Simulation summary

| formula | symmetry | functional | unit cell volume (4 atoms) [Å³] |
|---|---|---|---|
| AgInS2 | P-4m2 | DFT-r2SCAN | 98.22 |